| Compound | Space group | System | Functional | Remark | Result |
|---|---|---|---|---|---|
| Rb2YZn3F12 | R-3m | - | r²SCAN | - | imaginary dielectric function ε_2 (interband only) at 3 eV 0.13; imaginary dielectric function ε_2 (interband only) at 5 eV 0.02 |
| β-gallium sesquioxide | - | chlorine diffusing interstitially, singly positive | HSE | this method missed its lab check | E_m along [0 1 0] 0.31 eV |
| Y2ScHf2Ge4 | P21/c | - | r²SCAN | - | average formation energy E_f for a vacancy set 2.21 eV |
| Ta3MnRu4 (011) | Pmmm | terminated by MnRu over TaRu | r²SCAN | - | vacuum work function 3.84 eV |
| FrSbO3 | P-1 | Vac_Fr^0, vs. pure elements, 30 atoms/cell | r2SCAN+D3(BJ)-ATM | doubtful: it relaxed to a cell whose proportions differ from the given one's by over 8% | formation enthalpy 4.86 eV |
| PtLiZn | I4mm | - | RPA@r2SCAN | - | ΔE_f -0.49 eV per atom |
| Li4PmHo3Te8 | R-3m | - | r2SCAN+rVV10 | 4f levels left out | energy above the convex hull 0.0 meV atom⁻¹; calculated density 6.15 g/cm³; formation energy per atom including spin-orbit coupling -1.505 eV per atom |
| rhodium diphosphide | Pbca | - | r²SCAN | - | ΔE_f -0.72 eV per atom |